Calculated properties

Rb6I5Cl in C2/m by r2SCAN+rVV10 => unit cell volume 1110 Å³, number of formula units Z 2